First-principles data

At the r²SCAN level, Mn₃IrGe [P2₁3, no. 198] shows a plasma frequency of 1.98 eV, a rms Fermi velocity of 2.17 ×10⁵ m/s, a resistivity times mean free path of 30.1 ×10⁻¹⁶ Ω m² and a spin polarisation of current of 15 %.
At the r²SCAN level, Ta₃V₂W₄ [P3̄m1, no. 164] shows a plasma frequency of 6.06 eV, a rms Fermi velocity of 5.10 ×10⁵ m/s, a resistivity times mean free path of 7.53 ×10⁻¹⁶ Ω m², a lowest plasma frequency of 5.47 eV, a highest plasma frequency of 6.34 eV and a resistivity times mean free path along best axis of 6.99 ×10⁻¹⁶ Ω m².
At the r²SCAN level, WCo₅ [P6̄2m, no. 189] shows a plasma frequency of 3.98 eV, a rms Fermi velocity of 2.69 ×10⁵ m/s, a resistivity times mean free path of 9.23 ×10⁻¹⁶ Ω m², a lowest plasma frequency of 3.79 eV, a highest plasma frequency of 4.35 eV and a resistivity times mean free path along best axis of 7.39 ×10⁻¹⁶ Ω m².
At the r²SCAN level, La₂CdIn₅ [I4/mmm, no. 139] shows a plasma frequency of 4.74 eV, a rms Fermi velocity of 7.03 ×10⁵ m/s, a resistivity times mean free path of 16.6 ×10⁻¹⁶ Ω m², a lowest plasma frequency of 4.73 eV, a highest plasma frequency of 4.75 eV and a resistivity times mean free path along best axis of 16.3 ×10⁻¹⁶ Ω m².
At the r²SCAN level, Zr₅Pt [Cmmm, no. 65] shows a plasma frequency of 3.61 eV, a rms Fermi velocity of 3.54 ×10⁵ m/s, a resistivity times mean free path of 14.8 ×10⁻¹⁶ Ω m², a lowest plasma frequency of 2.79 eV, a highest plasma frequency of 4.14 eV and a resistivity times mean free path along best axis of 11.2 ×10⁻¹⁶ Ω m².
According to r²SCAN, YZrAu [P2₁/m, no. 11] has a plasma frequency of 3.02 eV, a rms Fermi velocity of 3.20 ×10⁵ m/s, a resistivity times mean free path of 19.1 ×10⁻¹⁶ Ω m², a lowest plasma frequency of 1.70 eV, a highest plasma frequency of 3.67 eV and a resistivity times mean free path along best axis of 12.5 ×10⁻¹⁶ Ω m².
According to r²SCAN, Ni₃Cu₂ [R3̄m, no. 166] has a plasma frequency of 6.40 eV, a rms Fermi velocity of 3.91 ×10⁵ m/s, a resistivity times mean free path of 6.33 ×10⁻¹⁶ Ω m², a lowest plasma frequency of 5.83 eV, a highest plasma frequency of 6.66 eV and a resistivity times mean free path along best axis of 5.73 ×10⁻¹⁶ Ω m².
According to r²SCAN, La₃Ni₂ [C2/m, no. 12] has a plasma frequency of 2.63 eV, a rms Fermi velocity of 3.00 ×10⁵ m/s, a resistivity times mean free path of 22.9 ×10⁻¹⁶ Ω m², a lowest plasma frequency of 2.17 eV, a highest plasma frequency of 3.15 eV and a resistivity times mean free path along best axis of 16.6 ×10⁻¹⁶ Ω m².
At the r²SCAN level, Sc₂Pt₂GaAl₃ [Cm, no. 8] shows a plasma frequency of 3.99 eV, a rms Fermi velocity of 5.48 ×10⁵ m/s, a resistivity times mean free path of 18.1 ×10⁻¹⁶ Ω m², a lowest plasma frequency of 2.97 eV, a highest plasma frequency of 4.93 eV and a resistivity times mean free path along best axis of 12.0 ×10⁻¹⁶ Ω m².
At the r²SCAN level, La2Rh2Ir3B4 [Fmmm] shows a plasma frequency of 2.71 eV, a rms Fermi velocity of 3.81 ×10⁵ m/s, a resistivity times mean free path of 27.3 ×10⁻¹⁶ Ω m², a lowest plasma frequency of 1.63 eV, a highest plasma frequency of 3.82 eV and a resistivity times mean free path along best axis of 15.2 ×10⁻¹⁶ Ω m².
According to r²SCAN, Ti₄NbRu₃ [Pmmm, no. 47] has a plasma frequency of 5.10 eV, a rms Fermi velocity of 4.68 ×10⁵ m/s, a resistivity times mean free path of 9.81 ×10⁻¹⁶ Ω m², a lowest plasma frequency of 4.05 eV, a highest plasma frequency of 5.83 eV and a resistivity times mean free path along best axis of 7.50 ×10⁻¹⁶ Ω m².
According to r²SCAN, MgPd3 [Pmmn] has a plasma frequency of 3.33 eV, a rms Fermi velocity of 3.20 ×10⁵ m/s, a resistivity times mean free path of 17.8 ×10⁻¹⁶ Ω m², a lowest plasma frequency of 2.49 eV, a highest plasma frequency of 3.76 eV and a resistivity times mean free path along best axis of 13.9 ×10⁻¹⁶ Ω m².
According to r²SCAN, ScRhAl₂ [Cmcm, no. 63] has a plasma frequency of 4.62 eV, a rms Fermi velocity of 4.90 ×10⁵ m/s, a resistivity times mean free path of 11.8 ×10⁻¹⁶ Ω m², a lowest plasma frequency of 4.34 eV, a highest plasma frequency of 4.76 eV and a resistivity times mean free path along best axis of 11.0 ×10⁻¹⁶ Ω m².
At the r²SCAN level, Sc₅Ru₄Rh [P4/mmm, no. 123] shows a plasma frequency of 6.27 eV, a rms Fermi velocity of 6.45 ×10⁵ m/s, a resistivity times mean free path of 8.80 ×10⁻¹⁶ Ω m², a lowest plasma frequency of 5.66 eV, a highest plasma frequency of 6.56 eV and a resistivity times mean free path along best axis of 8.00 ×10⁻¹⁶ Ω m².
According to r²SCAN, Sc₂RuZn [P4/mmm, no. 123] has a plasma frequency of 5.28 eV, a rms Fermi velocity of 5.71 ×10⁵ m/s, a resistivity times mean free path of 10.4 ×10⁻¹⁶ Ω m², a lowest plasma frequency of 5.01 eV, a highest plasma frequency of 5.79 eV and a resistivity times mean free path along best axis of 8.94 ×10⁻¹⁶ Ω m².
According to r2SCAN+rVV10, SrC₁₈ [P6̄2m, no. 189] has a plasma frequency of 4.15 eV, a rms Fermi velocity of 7.24 ×10⁵ m/s, a resistivity times mean free path of 21.1 ×10⁻¹⁶ Ω m², a lowest plasma frequency of 0.13 eV, a highest plasma frequency of 5.08 eV and a resistivity times mean free path along best axis of 14.1 ×10⁻¹⁶ Ω m².
At the r²SCAN level, V₂NiPt₃ [Pmm2, no. 25] shows a plasma frequency of 3.61 eV, a rms Fermi velocity of 3.24 ×10⁵ m/s, a resistivity times mean free path of 14.4 ×10⁻¹⁶ Ω m², a lowest plasma frequency of 2.22 eV, a highest plasma frequency of 4.73 eV and a resistivity times mean free path along best axis of 8.80 ×10⁻¹⁶ Ω m².
At the r²SCAN level, YTi₂Ni₉ [P4/mmm, no. 123] shows a plasma frequency of 2.81 eV, a rms Fermi velocity of 2.76 ×10⁵ m/s, a resistivity times mean free path of 24.0 ×10⁻¹⁶ Ω m², a lowest plasma frequency of 2.54 eV, a highest plasma frequency of 2.93 eV and a resistivity times mean free path along best axis of 23.5 ×10⁻¹⁶ Ω m².
At the r²SCAN level, Eu₃Au₂ [R3̄, no. 148] shows a plasma frequency of 1.82 eV, a rms Fermi velocity of 2.28 ×10⁵ m/s, a resistivity times mean free path of 40.4 ×10⁻¹⁶ Ω m², a lowest plasma frequency of 1.71 eV, a highest plasma frequency of 1.88 eV and a resistivity times mean free path along best axis of 40.2 ×10⁻¹⁶ Ω m².
At the r²SCAN level, ThCr2Si2-type BaCo₂As₂ shows a plasma frequency of 3.12 eV, a rms Fermi velocity of 3.55 ×10⁵ m/s, a resistivity times mean free path of 19.1 ×10⁻¹⁶ Ω m², a lowest plasma frequency of 2.58 eV, a highest plasma frequency of 3.36 eV and a resistivity times mean free path along best axis of 16.4 ×10⁻¹⁶ Ω m².
At the r²SCAN level, Li2PaPt2 [R-3m] shows a plasma frequency of 4.08 eV, a rms Fermi velocity of 4.13 ×10⁵ m/s, a resistivity times mean free path of 13.2 ×10⁻¹⁶ Ω m², a lowest plasma frequency of 3.71 eV, a highest plasma frequency of 4.25 eV and a resistivity times mean free path along best axis of 12.1 ×10⁻¹⁶ Ω m².
According to r²SCAN, MgRuGe₄ [I4/mcm, no. 140] has a plasma frequency of 3.26 eV, a rms Fermi velocity of 7.60 ×10⁵ m/s, a resistivity times mean free path of 39.8 ×10⁻¹⁶ Ω m², a lowest plasma frequency of 1.48 eV, a highest plasma frequency of 5.24 eV and a resistivity times mean free path along best axis of 17.0 ×10⁻¹⁶ Ω m².
According to r²SCAN, Pd₇AgTe₂ [I4/mmm, no. 139] has a plasma frequency of 4.23 eV, a rms Fermi velocity of 4.98 ×10⁵ m/s, a resistivity times mean free path of 16.1 ×10⁻¹⁶ Ω m², a lowest plasma frequency of 3.73 eV, a highest plasma frequency of 5.10 eV and a resistivity times mean free path along best axis of 12.7 ×10⁻¹⁶ Ω m².
At the r²SCAN level, V4AlC2S [P-6m2] shows a plasma frequency of 3.81 eV, a rms Fermi velocity of 3.03 ×10⁵ m/s, a resistivity times mean free path of 11.7 ×10⁻¹⁶ Ω m², a lowest plasma frequency of 1.98 eV, a highest plasma frequency of 4.46 eV and a resistivity times mean free path along best axis of 8.61 ×10⁻¹⁶ Ω m².